{"compound": "Co2La2I", "space_group": "P6_3/mmc", "method": "r2SCAN meta-GGA", "remark": "the magnetic order is undecided", "net spin moment [Bohr magnetons per atom]": 0.51}